Calculations on A15 Ti3Ir [Pm-3n] with r2SCAN meta-GGA yield a spin moment of Ti of 0.34 μB.